Simulation summary

ZnCdCl$_2$Br$_2$ (space group Cm), freestanding sheet, 1 layer thick
functional: r2SCAN+D3(BJ)
surface electron affinity: 3.3 eV

Zn5S3Se2 (space group R3m)
functional: rSCAN
remark: doubtful: it includes the strain energy of another functional's geometry
formation energy: -0.9 eV per atom

inverse perovskite Sr$_3$NSb
functional: PET-OMAD-S+D3(BJ) (machine-learned potential)
volume: 26 Å³ per atom

palladium gallium germanide (PdGaGe) (space group F$\bar{4}$3m)
functional: isotropic Eliashberg theory in PBEsol
superconducting temperature by isotropic Eliashberg theory: 2.0 K

sodium tungsten oxide (Na$_2$WO$_4$) (space group Fd$\bar{3}$m)
functional: r2SCAN
electronic permittivity behind the polarons: 2.73
static permittivity behind the polarons: 5.6
mean energy of the longitudinal polar phonons: 53 meV

KMg$_2$Hg$_2$ intermetallic (space group I4/mmm)
functional: PBEsol
logarithmic mean energy of the phonons that couple: 6.5 meV
London penetration depth without defects: 48 nm
coherence length without defects: 2063 nm
product of λ and the phonons' mean square energy: 64 meV²

Na4Ca4La2O9 (space group Cmmm), ion: Na, by: vacancy
functional: the learned potential PET-MAD (on structures that it relaxed and DFT didn't)
migration barrier for Na by vacancies, by a learned potential: 0.81 eV

Gd$_3$Mn$_7$Bi$_{10}$ intermetallic (space group R$\bar{3}$m)
functional: r2SCAN+rVV10
remark: the magnetic order is undecided
net magnetic moment: 2.4 μB per atom